| crystal | theory | remark | result |
|---|---|---|---|
| P6$_{3}$/mmc Ti$_{2}$AlC(0001)/Pm$\bar{3}$m TlCl(110) junction | r2SCAN+rVV10 | this method failed a lab check: work of separation | work of separation 2.08 J/m² |
| F$\bar{4}$3m GaN(110)/P$\bar{3}$m1 SrMg$_{2}$N$_{2}$(0001) junction | r2SCAN+rVV10 | - | work of separation 1.88 J/m²; shortest distance across 2.01 Å; interface dipole 2.00 eV |
| Fm-3m CdF2(111) on Fm-3m Ar(111) | r2SCAN+rVV10 | - | work of separation 0.171 J/m²; shortest distance across 3.49 Å; interface dipole 0.273 eV |
| F-43m BAs(111)B on P63/mmc WSe2(0001) | r2SCAN+rVV10 | - | work of separation 0.286 J/m²; shortest distance across 3.66 Å |
| Pm$\bar{3}$m RuAl(110)/I$\bar{4}$2d CuGaTe$_{2}$(110) junction | r2SCAN+rVV10 | this method failed a lab check: work of separation | work of separation 2.16 J/m² |
| P6$_{3}$/mmc LiO(0001)/R$\bar{3}$c GaF$_{3}$(01$\bar{1}$2) junction | r2SCAN+rVV10 | - | work of separation 0.54 J/m²; shortest distance across 1.79 Å; interface dipole -2.80 eV |
| P2$_{1}$/m ZrS$_{3}$(001)/I$\bar{4}$2d CuAlS$_{2}$(110) junction | r2SCAN+rVV10 | - | work of separation 0.339 J/m²; shortest distance across 2.34 Å; interface dipole -0.860 eV |
| P6$_{3}$/mmc PdTe(0001)/Imm2 Cu$_{2}$SnTe$_{3}$(101) junction | r2SCAN+rVV10 | - | work of separation 0.768 J/m²; shortest distance across 2.60 Å; contact potential 0.290 eV |
| Mo(110) coating on HfO$_{2}$(210) (polar orthorhombic hafnia structure) | r2SCAN+rVV10 | this method failed a lab check: a work of adhesion's change between two substrates | work of separation 1.78 J/m²; work of adhesion (at most twice the metal's surface energy) 1.78 J/m²; contact angle 118 degrees |
| P6/mmm HfB$_{2}$(11$\bar{2}$0)/Fm$\bar{3}$m Ni(100) junction, coincidence cell 3 | r2SCAN+rVV10 | - | work of separation 4.86 J/m²; shortest distance across 2.04 Å; contact potential -0.808 eV |
| Pnma YCuS$_{2}$(100)/P6$_{3}$mc CdS(11$\bar{2}$0) junction | r2SCAN+rVV10 | - | work of separation 0.564 J/m²; shortest distance across 2.39 Å; interface dipole 0.0598 eV |
| P63/mmc ZrNi3(0001) on R-3m RbNdSe2(0001) | r2SCAN+rVV10 | this method failed a lab check: work of separation | work of separation 0.35 J/m² |